Calculated properties

DFT (r2SCAN) run on CaGaSn (space group #156) finished: field gradient Vzz (Ca) = 0.89 ×10²¹ V/m², field gradient's asymmetry (Ca) = 0.00, quadrupole coupling size (Ca) = 0.876 MHz, highest NQR line (Ca) = 0.188 MHz, field gradient Vzz (Ga) = 3.80 ×10²¹ V/m², field gradient's asymmetry (Ga) = 0.00
DFT (r2SCAN) run on Cr2CAs (space group #194) finished: field gradient Vzz (Cr) = 0.48 ×10²¹ V/m², field gradient's asymmetry (Cr) = 0.00, quadrupole coupling size (Cr) = 1.74 MHz, highest NQR line (Cr) = 0.871 MHz, field gradient Vzz (C) = 0.32 ×10²¹ V/m², field gradient's asymmetry (C) = 0.00
DFT (r2SCAN) run on NbCo5Ga4 (space group #123) finished: field gradient Vzz (Nb) = -3.27 ×10²¹ V/m², field gradient's asymmetry (Nb) = 0.15, quadrupole coupling size (Nb) = 25.3 MHz, highest NQR line (Nb) = 4.21 MHz
r2SCAN+U run on Ag2CuCdCl6 (space group #1) finished: field gradient Vzz (Cu) = -13.6 ×10²¹ V/m², field gradient's asymmetry (Cu) = 0.01, quadrupole coupling size (Cu) = 72.6 MHz, highest NQR line (Cu) = 36.3 MHz, field gradient Vzz (Cd) = -9.82 ×10²¹ V/m², field gradient's asymmetry (Cd) = 0.11
DFT (r2SCAN) run on La2RuAl3 (space group #194) finished: field gradient Vzz (La) = 10.3 ×10²¹ V/m², field gradient's asymmetry (La) = 0.00, quadrupole coupling size (La) = 51.3 MHz, highest NQR line (La) = 11.0 MHz, field gradient Vzz (Ru) = 2.84 ×10²¹ V/m², field gradient's asymmetry (Ru) = 0.00
DFT (r2SCAN) run on AuSc5Se4 (space group #87) finished: field gradient Vzz (Se) = -2.13 ×10²¹ V/m², field gradient's asymmetry (Se) = 0.38
r2SCAN+rVV10 run on La4GeBiSe2 (space group #10) finished: field gradient Vzz (Ge) = 1.10 ×10²¹ V/m², field gradient's asymmetry (Ge) = 0.51, quadrupole coupling size (Ge) = 5.23 MHz, highest NQR line (Ge) = 0.853 MHz, field gradient Vzz (Bi) = 5.01 ×10²¹ V/m², field gradient's asymmetry (Bi) = 0.89
DFT (r2SCAN) run on Sr2AgAu4Ge3 (space group #115) finished: field gradient Vzz (Sr) = 0.81 ×10²¹ V/m², field gradient's asymmetry (Sr) = 0.88, quadrupole coupling size (Sr) = 5.99 MHz, highest NQR line (Sr) = 0.933 MHz, field gradient Vzz (Ag) = 6.31 ×10²¹ V/m², field gradient's asymmetry (Ag) = 0.00